formula  symmetry  case  theory  remark  defect formation energy [eV]
tetragonal TaSTe  I4̄m2  point defect Vac(Ta)⁰, 24-atom cell, from the pure elements  r2SCAN+SOC  doubtful: it includes the strain energy of another functional's geometry  2.27
monoclinic Sc₅InN₆  P2/m  point defect Vac(Sc)⁰ (site 2 of 3), 24-atom cell, from the pure elements  PET-OMat-S (machine-learned potential)  -  9.14